Simulation summary

r²SCAN run on CaPd2Ga3 in P6/mmm finished: energy above hull = 16 meV/atom, cohesive energy = 3.83 eV/atom, states at Fermi level = 0.34 per eV per atom, unenhanced Sommerfeld coefficient = 4.86 mJ/(mol K²), density = 7.17 g/cm³
r²SCAN run on Pt2NiIn in I4/mmm finished: energy above hull = 45 meV/atom, cohesive energy = 4.96 eV/atom, states at Fermi level = 0.54 per eV per atom, unenhanced Sommerfeld coefficient = 5.04 mJ/(mol K²), density = 15.34 g/cm³, formation energy with spin-orbit coupling = -0.332 eV/atom
r²SCAN run on Y4V2Zn3C3 in C2/c finished: energy above hull = 92 meV/atom, cohesive energy = 4.84 eV/atom, states at Fermi level = 0.41 per eV per atom, unenhanced Sommerfeld coefficient = 11.6 mJ/(mol K²), density = 5.61 g/cm³
r²SCAN run on CeGd3N4 in P2/c finished: energy above hull = 2 meV/atom, cohesive energy = 6.16 eV/atom, states at Fermi level = 0.37 per eV per atom, unenhanced Sommerfeld coefficient = 7.04 mJ/(mol K²), density = 8.89 g/cm³
r²SCAN run on Sc5O7 in C2/m finished: energy above hull = 57 meV/atom, cohesive energy = 7.03 eV/atom, states at Fermi level = 0.12 per eV per atom, unenhanced Sommerfeld coefficient = 3.4 mJ/(mol K²), density = 4.27 g/cm³
r²SCAN run on MnAsS in Pmn2_1 finished: energy above hull = 219 meV/atom, cohesive energy = 3.55 eV/atom, states at Fermi level = 0.31 per eV per atom, unenhanced Sommerfeld coefficient = 2.22 mJ/(mol K²), density = 4.77 g/cm³
r²SCAN run on Zr4C2P in Cmcm finished: energy above hull = 28 meV/atom, cohesive energy = 7.01 eV/atom, states at Fermi level = 0.30 per eV per atom, unenhanced Sommerfeld coefficient = 4.97 mJ/(mol K²), density = 6.29 g/cm³
r²SCAN run on Rh2CuB in Cmcm finished: energy above hull = 0.0 meV/atom, cohesive energy = 5.50 eV/atom, states at Fermi level = 0.67 per eV per atom, unenhanced Sommerfeld coefficient = 6.28 mJ/(mol K²), density = 10.08 g/cm³
r²SCAN run on TiNb5 in C2/m finished: energy above hull = 15 meV/atom, cohesive energy = 6.13 eV/atom, states at Fermi level = 1.56 per eV per atom, unenhanced Sommerfeld coefficient = 22.08 mJ/(mol K²), density = 7.94 g/cm³
r²SCAN run on ordered Mg1.5Zn3.5Au in R-3m finished: energy above hull = 38 meV/atom, cohesive energy = 2.07 eV/atom, states at Fermi level = 0.20 per eV per atom, unenhanced Sommerfeld coefficient = 2.88 mJ/(mol K²), density = 7.78 g/cm³, formation energy with spin-orbit coupling = -0.225 eV/atom
r²SCAN run on Sc8PSe3S4 in R-3m finished: energy above hull = 32 meV/atom, cohesive energy = 5.41 eV/atom, states at Fermi level = 0.48 per eV per atom, unenhanced Sommerfeld coefficient = 18.1 mJ/(mol K²), density = 4.17 g/cm³
r²SCAN run on B20 rhodium silicide (RhSi) finished: energy above hull = 39 meV/atom, cohesive energy = 5.86 eV/atom, states at Fermi level = 0.12 per eV per atom, unenhanced Sommerfeld coefficient = 0.56 mJ/(mol K²), density = 8.48 g/cm³ [experiment: density = 8.5 g/cm³ (B20, X-ray density)]
r2SCAN+rVV10 run on UCI in C2/m finished: energy above hull = 0.0 meV/atom, cohesive energy = 5.80 eV/atom, states at Fermi level = 0.29 per eV per atom, unenhanced Sommerfeld coefficient = 2.04 mJ/(mol K²), density = 8.58 g/cm³, formation energy with spin-orbit coupling = -0.741 eV/atom
r²SCAN run on Y8CoSn2 in C2/m finished: energy above hull = 107 meV/atom, cohesive energy = 4.36 eV/atom, states at Fermi level = 0.53 per eV per atom, unenhanced Sommerfeld coefficient = 13.8 mJ/(mol K²), density = 5.29 g/cm³, formation energy with spin-orbit coupling = -0.339 eV/atom
r²SCAN run on Ba3Ge2Si in Pnma finished: energy above hull = 73 meV/atom, cohesive energy = 3.67 eV/atom, states at Fermi level = 0.41 per eV per atom, unenhanced Sommerfeld coefficient = 5.76 mJ/(mol K²), density = 4.82 g/cm³
r²SCAN run on Y2WMnSi2C in Cm finished: energy above hull = 27 meV/atom, cohesive energy = 5.80 eV/atom, states at Fermi level = 0.43 per eV per atom, unenhanced Sommerfeld coefficient = 7.00 mJ/(mol K²), density = 6.79 g/cm³, formation energy with spin-orbit coupling = -0.598 eV/atom